{"formula": "Sr4Ag3Al", "sg": "Pmm2", "xc": "DFT (r2SCAN)", "elastic constant (C44) [GPa]": 17.5, "elastic constant (C55) [GPa]": 15.8, "elastic constant (C66) [GPa]": 18.7}
{"formula": "K4CdAs2", "sg": "R-3m", "case": "at 300 K", "xc": "r2SCAN+rVV10", "lattice thermal conductivity (a) [W/(m K)]": 1.3, "lattice thermal conductivity (b) [W/(m K)]": 1.3, "lattice thermal conductivity (c) [W/(m K)]": 1.1}
{"formula": "Sr2GaGe", "sg": "#38", "xc": "DFT (r2SCAN)", "field gradient Vzz (Ga) [×10²¹ V/m²]": -2.60, "field gradient's asymmetry (Ga)": 0.19, "quadrupole coupling size (Ga) [MHz]": 10.7, "highest NQR line (Ga) [MHz]": 5.41, "field gradient Vzz (Ge) [×10²¹ V/m²]": -4.86, "field gradient's asymmetry (Ge)": 0.89}
{"formula": "CaAu6Zn2", "sg": "#191", "xc": "DFT (r2SCAN)", "unscreened plasma energy of free electrons [eV]": 6.38, "least unscreened plasma energy over polarisations [eV]": 5.84, "lowest plasmon [eV]": 8.67, "plasmonic quality −ε1/ε2 at 633 nm": 0.65, "sunlight absorbed by an opaque piece [%]": 29, "daylight through a 10 nm film [%]": 32}